Computed values

HSE predicts that Sn3TeSe8 (R-3m) has a theoretical band gap E_g of 0.30 eV. r²SCAN gives HfRhPdGa (I-4m2) a magnitude of the Ga quadrupole coupling constant of 5.25 MHz and a highest pure quadrupole resonance frequency of gallium of 2.62 MHz. HSE06 with spin–orbit coupling gives electrons in Li₄TaNb₃O₁₂ (R3) a Seebeck coefficient at 300 K and a carrier concentration of 1e+18 cm⁻³ of -712 uV/K, a Seebeck coefficient at 300 K and a carrier concentration of 1e+19 cm⁻³ of -514 uV/K, a Seebeck coefficient at 300 K and a carrier concentration of 1e+20 cm⁻³ of -318 uV/K and a Seebeck coefficient at 300 K and a carrier concentration of 1e+21 cm⁻³ of -142 uV/K. r²SCAN predicts that CoSbAs (P21/c) has a volumetric mass density of 8.05 g/cm^3, a formation energy ΔE_cp relative to the most competing phases of -11 meV/atom and a cohesive energy of 3.59 eV atom⁻¹. HSE predicts that Mg₂Pt₁₀As₃P (C2) (remark: doubtful: it relaxed to a cell whose proportions differ from the given one's by over 8%) has a ΔE_f of -0.47 eV atom⁻¹. r²SCAN gives Sc migration by the vacancy mechanism in AlAs (F-43m) (zinc-blende, on Al's site, paired with a vacancy of Al, charge -3) a migration barrier for 3D percolation of 1.83 eV and a highest solute-jump saddle-point energy E_sp of 0.43 eV. r2SCAN with HSE06 band edges predicts that interstitial H in Ag2Mo2O7 (P-1) (in equilibrium with the phases into which the crystal would decompose) (remark: further charges may be stable) has an E_f(q = +1, E_F = E_VBM) of -1.10 eV, an E_f(q = 0, E_F = E_VBM) of 1.16 eV and an E_f(q = -1, E_F = E_VBM) of 4.76 eV. r²SCAN predicts that CaBi2Ta2O9 (Cmc21) has a ratio of bulk modulus to shear modulus of 1.23, a speed of longitudinal sound waves of 4.49 km/s, a transverse acoustic velocity of 2.80 km/s, a v_m of 3.09 km/s, a θ_D of 388 K and a κ_ph,min of 1.0 W/(m·K).